compound & symmetry & method & electronic permittivity by r2SCAN & expt. \\
\hline
chalcopyrite silver gallium selenide & I-42d, #122 & r²SCAN & 7.76 & electronic permittivity 6.8 (298 K) \\
orthorhombic CaLaI5 & Cmcm, #63 & r²SCAN & 4.18 & - \\
tetragonal MgHgZn2Se4 & I-42m, #121 & r²SCAN & 6.50 & - \\
trigonal CdAs2O6 (cadmium metaarsenate) & P-31m, #162 & r²SCAN & 3.78 & - \\
triclinic VAsO5 (vanadyl arsenate) & P1, #1 & r²SCAN & 3.75 & - \\
gamma-dicalcium silicate & Pnma, #62 & r²SCAN & 2.82 & - \\